{"formula": "VS2", "sg": "R-3m", "xc": "r2SCAN+rVV10", "wavelength (dip in reflectance) [nm]": 420, "reflectance (dip in reflectance) [%]": 26}
{"formula": "Y3GaC", "sg": "Imma", "xc": "r2SCAN meta-GGA", "wavelength (dip in reflectance) [nm]": 530, "reflectance (dip in reflectance) [%]": 41}
{"formula": "MgPtAl2", "sg": "Cmcm", "xc": "r2SCAN meta-GGA", "wavelength (dip in reflectance) [nm]": 450, "reflectance (dip in reflectance) [%]": 48}
{"formula": "ScHf3", "sg": "P63/mmc", "xc": "r2SCAN meta-GGA", "wavelength (dip in reflectance) [nm]": 650, "reflectance (dip in reflectance) [%]": 48}
{"formula": "Ta3Al2Si4", "sg": "C2", "xc": "r2SCAN meta-GGA", "wavelength (dip in reflectance) [nm]": 500, "reflectance (dip in reflectance) [%]": 43}
{"formula": "Lu6FeSb2", "sg": "P-62m", "xc": "r2SCAN meta-GGA", "wavelength (dip in reflectance) [nm]": 420, "reflectance (dip in reflectance) [%]": 40}
{"formula": "Fe5CoRh2", "sg": "I4/mmm", "xc": "r2SCAN meta-GGA", "wavelength (dip in reflectance) [nm]": 660, "reflectance (dip in reflectance) [%]": 53}
{"formula": "LaNi4Sn6", "sg": "Fmm2", "xc": "r2SCAN meta-GGA", "wavelength (dip in reflectance) [nm]": 500, "reflectance (dip in reflectance) [%]": 51}
{"formula": "Li8HgGa2", "sg": "R-3m", "xc": "r2SCAN meta-GGA", "wavelength (dip in reflectance) [nm]": 430, "reflectance (dip in reflectance) [%]": 17}
{"formula": "LaAuZnGe2", "sg": "I-4m2", "xc": "r2SCAN meta-GGA", "wavelength (dip in reflectance) [nm]": 540, "reflectance (dip in reflectance) [%]": 52}
{"formula": "SbTe2", "sg": "Cmce", "xc": "r2SCAN+rVV10", "wavelength (dip in reflectance) [nm]": 420, "reflectance (dip in reflectance) [%]": 57}
{"formula": "Ag4Cl5", "sg": "P-1", "xc": "r2SCAN+rVV10", "wavelength (dip in reflectance) [nm]": 630, "reflectance (dip in reflectance) [%]": 7}
{"formula": "Y3Cu2Si4", "sg": "C2/m", "xc": "r2SCAN meta-GGA", "wavelength (dip in reflectance) [nm]": 410, "reflectance (dip in reflectance) [%]": 39}
{"formula": "La3YCu4", "sg": "P4/mmm", "xc": "r2SCAN meta-GGA", "wavelength (dip in reflectance) [nm]": 560, "reflectance (dip in reflectance) [%]": 45}
{"formula": "Cu2AsSeS2", "sg": "Cmc21", "xc": "r2SCAN meta-GGA", "wavelength (dip in reflectance) [nm]": 690, "reflectance (dip in reflectance) [%]": 21}
{"formula": "LaYIn4", "sg": "F-43m", "xc": "r2SCAN meta-GGA", "wavelength (dip in reflectance) [nm]": 460, "reflectance (dip in reflectance) [%]": 50}
{"formula": "NiAs-type CoSb", "xc": "r2SCAN meta-GGA", "wavelength (dip in reflectance) [nm]": 410, "reflectance (dip in reflectance) [%]": 39}
{"formula": "RbMnRuAs2", "sg": "I-4m2", "xc": "r2SCAN meta-GGA", "wavelength (dip in reflectance) [nm]": 520, "reflectance (dip in reflectance) [%]": 32}
{"formula": "Mo2Co", "sg": "I4/mcm", "xc": "r2SCAN meta-GGA", "wavelength (dip in reflectance) [nm]": 410, "reflectance (dip in reflectance) [%]": 58}
{"formula": "La2Pd2Cu", "sg": "Immm", "xc": "r2SCAN meta-GGA", "wavelength (dip in reflectance) [nm]": 510, "reflectance (dip in reflectance) [%]": 43}
{"formula": "ZrMoP", "sg": "P-62m", "xc": "r2SCAN meta-GGA", "wavelength (dip in reflectance) [nm]": 460, "reflectance (dip in reflectance) [%]": 51}
{"formula": "CrFe3", "sg": "Immm", "xc": "r2SCAN meta-GGA", "wavelength (dip in reflectance) [nm]": 520, "reflectance (dip in reflectance) [%]": 54}
{"formula": "YZrSb", "sg": "P4/nmm", "xc": "r2SCAN+rVV10", "wavelength (dip in reflectance) [nm]": 600, "reflectance (dip in reflectance) [%]": 38}
{"formula": "SrYbZn2O2S2", "sg": "P3m1", "xc": "r2SCAN meta-GGA", "wavelength (dip in reflectance) [nm]": 520, "reflectance (dip in reflectance) [%]": 11}